* SrMg3Sn2 (C2/m): r2SCAN meta-GGA V/N 27.5 Å³/atom
* CSe2 (Cmce), at 0.5 GPa: r2SCAN+D4 V/N 27.4 Å³/atom
* triclinic C₁₁H₁₃CuN₅O₄ (P-1): r2SCAN+rVV10 V/N 9.1 Å³/atom
* CsSrUCl6 (P-31c): r2SCAN+U V/N 39.9 Å³/atom
* monoclinic Cu₂Ir (C2/m): GGA-PBEsol V/N 12.4 Å³/atom
* monoclinic Sn₄PdAs₂ (C2/m): r2SCAN+rVV10 V/N 25.1 Å³/atom
* rhombohedral Sn₅Pt₂ (R-3m): r2SCAN meta-GGA V/N 23.8 Å³/atom
* monoclinic As₃N₅ (C2/c), at 10 gigapascals: r2SCAN meta-GGA (remark: doubtful: the cell's symmetry or starting geometry may have kept it from a lower structure) V/N 12.4 Å³/atom